Ti3CuAl2C (Fd-3m, no. 227) by DFT-r2SCAN => ε2^inter(0.5 eV) 61, ε2^inter(0.75 eV) 42, ε2^inter(1 eV) 32, ε2^inter(1.25 eV) 28, ε2^inter(1.5 eV) 28, ε2^inter(2 eV) 21
Cr3Mn (P4/mmm) by DFT-r2SCAN => ε2^inter(3 eV) 18, ε2^inter(5 eV) 11
CuAu-ordered In0.5Ga0.5P, tin substituting for indium (SnIn) by DFT-HSE06 => (+/0) level relative to the valence band maximum 1.75 eV, (+/0) level's depth below the conduction band minimum 0.01 eV
GaTiVO6 (P42nm) by DFT-HSE06 => theoretical minimum direct energy gap 2.41 eV, theoretical band gap with SOC 2.41 eV
Ti2PtN (R-3m, no. 166), in the unit cell of Ti2RhN by DFT-PBEsol => mean density of states in a window of roughly ±0.2 eV centred on EF 0.551 states/eV per atom, average Fermi velocity 3.507 10⁵ m/s, intraband plasma frequency ωp (isotropic average) 4.272 eV, basal-plane Drude plasma energy ħω_p 4.996 eV, mean ρ0 × λ over crystal directions 11.56 10⁻¹⁶ Ω m², ab-plane ρ × λ 8.520 10⁻¹⁶ Ω m²
Ba2CaPt2 (Immm, no. 71) by DFT-r2SCAN (remark: elastically unstable) => single-crystal elastic constant C44 -1.5 GPa, single-crystal elastic constant C55 23.3 GPa, single-crystal elastic constant C66 20.3 GPa
ordered Al0.5Ga0.5 (Cmcm, no. 63), in the unit cell of AlSb by DFT-HSE06 => theoretical VBM–CBM gap 0.0 eV
CuAsS2 (Pnma, no. 62), p-type transport by r2SCAN + SOC (remark: The undoped crystal's own electrons and holes change the coefficient by 10 μV/K or more up to 10¹⁹ per cm³ at 600 K and up to 10²⁰ at 900 K, and the second set's often at heavier doping and lower temperature too. Those values, of which some even have their sign reversed, hang on the gap, and on giving electrons and holes the same relaxation time. r2SCAN usually makes a gap too narrow) => S at carrier concentration 1e+18 cm⁻³ and T = 900 K -206 μV/K, S at carrier concentration 1e+19 cm⁻³ and T = 900 K -131 μV/K, S at carrier concentration 1e+20 cm⁻³ and T = 900 K 259 μV/K, S at carrier concentration 1e+21 cm⁻³ and T = 900 K 178 μV/K
PbZrO3 (I4/mcm, no. 140), (001) surface plane, terminated by ZrO2 over PbO, from the bulk band edges by DFT-r2SCAN => surface electron affinity 2.4 eV
AsS2 (P2_1, no. 4), temperature: 600 K by r2SCAN+rVV10 => median phonon mean free path for heat conduction 12 nm, median speed of heat-carrying phonons 1.9 km/s, median τ of heat-carrying phonons 6.1 ps
monoclinic WO2 (P21/c), (010) surface, ending in O over O and W by r2SCAN+U => isotropic surface stress f (tensile positive) 0.7 N/m
Mg3Pt2Zn2 (C2/m, no. 12) by DFT-r2SCAN => ε2^inter(3 eV) 8.2, ε2^inter(5 eV) 5.0
CsDy(C2O4)(SO4)·H2O (P2_1/c, no. 14) by r2SCAN+rVV10 => K/μ 1.93, longitudinal speed of sound 4.17 km/s, shear sound velocity 2.31 km/s, mean sound speed 2.58 km/s, Debye temperature (ΘD) 326 K, amorphous limit of the lattice thermal conductivity 0.88 W m-1 K-1
TiNbCu4 (Immm, no. 71) by DFT-r2SCAN => Vzz at the Ti nucleus 0.94 ×10²¹ V/m², EFG asymmetry parameter η at the Ti site 0.03, Ti NQCC (absolute value) 5.60 MHz, max. NQR freq. (Ti) 1.20 MHz, Vzz at the Nb nucleus 9.57 ×10²¹ V/m², EFG asymmetry parameter η at the Nb site 0.02
CuBeGaSe3 (Cm, no. 8) by DFT-r2SCAN => distance to the convex hull 27 meV atom⁻¹, E_coh 3.69 eV/atom, density ρ 5.20 g/cm³
ScCo3As2 (C2/m, no. 12) by DFT-r2SCAN => As 4p orbital occupancy per atom 3.8, DOS-weighted average of E − EF over occupied As 4p states -4.95 eV